galena (PbS) by rVV10 → unit cell volume (Z = 4) 219.1 Å³
SrMg$_{2}$Sn$_{2}$ (P4/nmm, #129) by DFT (r2SCAN) → conventional cell volume (Z = 2) 279.2 Å³